First-principles data

rhombohedral AsGa$_{4}$NP$_{2}$ (#160)
functional: HISS+SOC
calculated bandgap energy: 0.00 eV

MgCd3Te4 (Pmm2)
functional: HISS
calculated bandgap energy: 2.28 eV

orthorhombic CuZnRuO$_{4}$ (copper zinc ruthenium oxide) (#74)
functional: HSE06
calculated bandgap energy: 1.07 eV

orthorhombic CsNiH (cesium nickel hydride) (#63), same cell size and shape as FrNiH
functional: HSE06
remark: doubtful
calculated bandgap energy: 0.55 eV

orthorhombic CuFS$_{2}$ (#20)
functional: HSE06
calculated bandgap energy: 0.00 eV

Sr6SeS5 (C2/m)
functional: GW (G0W0 from r2SCAN)
calculated bandgap energy: 4.30 eV

orthorhombic Ag-Cu compound Ag$_{2}$Cu$_{7}$ (110) surface (#71), thickness t = 8.4 Å
functional: r2SCAN+D4
calculated bandgap energy: 0.00 eV

monoclinic ordered In$_{0.5}$Al$_{0.5}$Se (#8)
functional: HSE06
calculated bandgap energy: 1.10 eV

monoclinic Mn-Co-Ga compound Mn$_{9}$Co$_{4}$Ga$_{11}$ (#8)
functional: r2SCAN
calculated bandgap energy: 0.00 eV

Pd8TeS (P-4), -0.8% biaxial strain in the (001) plane
functional: HSE06
calculated bandgap energy: 0.00 eV

Cu2HgSiSTe2Se (Cm), +1.2% shear strain between [001] and [010]
functional: HISS
calculated bandgap energy: 1.34 eV

tetragonal AsBe$_{2}$CaP (#107)
functional: TM
calculated bandgap energy: 0.60 eV

SrMg3S4 (Cmmm)
functional: GLLB-SC
calculated bandgap energy: 4.83 eV

monoclinic Cd$_{4}$HgS$_{2}$Se$_{3}$ (#8)
functional: BLYP+D3
calculated bandgap energy: 0.45 eV

trigonal BaAgCuF$_{6}$ (barium silver copper fluoride) (#149)
functional: r2SCAN
calculated bandgap energy: 0.42 eV

trigonal O$_{2}$SSc$_{2}$ (#164)
functional: an optimally tuned hybrid
calculated bandgap energy: 3.74 eV